Q: What does r²SCAN give for orthorhombic ZnLa4GeO (Cmcm, #63)?
A: The hyperbolic bandwidth is 0.00 eV and the average interband contribution to Im(ε) in the 800–2500 nm range is 30.

Task: estimate the r²SCAN result for hexagonal Zn2Pd3Ba (P6/mmm, #191).
Answer: hyperbolic bandwidth 0.00 eV and average interband contribution to Im(ε) in the 800–2500 nm range 19